Simulation summary

According to r2SCAN meta-GGA, monoclinic intermetallic Sc2ZrAg6 [C2/m, no. 12] has a plasma frequency of 2.54 eV, a root-mean-square Fermi velocity of 3.24 ×10⁵ m/s, a λ × ρ0 of 27.1 ×10⁻¹⁶ Ω m², a minimum unscreened plasma frequency of 1.92 eV, a maximum plasma energy ħω_p of 2.91 eV and a ρ × λ (best axis) of 20.9 ×10⁻¹⁶ Ω m². At the GGA-PBEsol level, a (10-11)-oriented rhombohedral intermetallic RuIr4 surface [R-3m, no. 166] (7.0-Å-thick slab) shows a work function of 5.30 eV. Experimentally, CaAlB3O7 (Cmme) has a refractive index of 1.717 (johachidolite, at 589 nm, single value). At the r2SCAN meta-GGA level, johachidolite CaAlB3O7 shows a clamped-ion dielectric permittivity ε(∞) of 3.00, an ionic dielectric constant of 8.14, a refr. index of 1.73, a birefringence δ of 0.010, a below-gap reflectance of 0.072 and an αe of 9.73 Å³ per formula unit. At the r2SCAN meta-GGA level, tetragonal niobium molybdenum antimonide Nb5MoSb2 [P-4m2, no. 115] shows a bulk modulus B0 of 190 GPa. According to r2SCAN with HSE06 band edges, the boron vacancy in rhombohedral LuBi(BO3)2 [R-3, no. 148] (in the growth limit that most favours this defect) has a formation energy (charge +3, Fermi level at VBM) of 1.97 eV, a formation energy (charge +2, Fermi level at VBM) of 2.13 eV, a formation energy (charge +1, Fermi level at VBM) of 2.83 eV, a formation energy (charge 0, Fermi level at VBM) of 4.26 eV, a formation energy (charge -1, Fermi level at VBM) of 5.74 eV and a formation energy (charge -2, Fermi level at VBM) of 7.72 eV. At the r2SCAN meta-GGA level, rhombohedral intermetallic Ir2Cu3 [R-3m, no. 166] shows a calculated band gap of 0.00 eV. According to r2SCAN meta-GGA, hexagonal rubidium gadolinium fluoride RbGd3F10 [P6_3mc, no. 186] (at a temperature of 300 K) has an intragranular κ_lat along the a axis (grain size 100 nm) of 1.3 W/mK, a κL ∥ b (within one 100 nm grain) of 1.3 W/mK and an intragranular κ_lat along the c axis (grain size 100 nm) of 1.2 W/mK. At the r2SCAN+rVV10 level, triclinic C12H11NO4 [P-1, no. 2] shows an electron effective mass along a direction 4° from [1−10] of 3.4 m₀, an electron effective mass along a direction 10° from [110] of 9.7 m₀ and an electron effective mass along a direction 6° from the reciprocal axis c* of 14 m₀. According to r2SCAN meta-GGA, hexagonal indium lead antimonide InPbSb [P6_3mc, no. 186] has a lowest zone-center optical phonon frequency (negative if imaginary) of 30.57 1/cm. According to HSE06 hybrid DFT, Mn5O9F [P1] has a calculated band gap of 2.18 eV. According to HSE06 hybrid DFT, orthorhombic ordered Ta1.5Nb0.5V3Si3 [Amm2, no. 38] has a DOS within ~0.4 eV of EF of 0.431 states/eV per atom. According to r2SCAN+rVV10, monoclinic uranium tin chloride USn2Cl8 [C2/m, no. 12] has a per-atom electron population of the occupied Cl(3p) states of 5.3 and a DOS-weighted average of E − E_VBM over occupied Cl 3p states of -3.20 eV. According to r2SCAN+U and HSE06, monoclinic lanthanum cobalt fluoride LaCoF5 [C2/c, no. 15] has a wavenumber of the most intense infrared band of 443 1/cm, an intensity of the strongest IR band of 700 km/mol, a total infrared intensity of 2059 km/mol and a maximum polar-mode LO frequency ωLO of 591 1/cm. According to HSEsol, cubic intermetallic CaLaAgGa [F-43m, no. 216] has a bulk modulus B0 of 52 GPa. According to r2SCAN with spin–orbit coupling, hexagonal lanthanum iron telluride La6FeTe2 [P-62m, no. 189] has an orbital moment per Fe atom (M ∥ a) of 0.043 Bohr magnetons. According to r2SCAN with HSE06 band edges, the strontium vacancy in hexagonal strontium gallium nitride Sr3GaN3 [P6_3/m, no. 176] (remark: further charges may be stable) has a zero-phonon transition energy for hole capture by the q = -1 defect of 0.88 eV and a reorganization energy for hole capture by the q = -1 defect of 0.57 eV.